First-principles data

Within GFN1-xTB (tight binding), hexagonal Ti [P6/mmm] is found to have a total energy relative to the hexagonal close-packed (A3) phase of 151.8 meV atom⁻¹.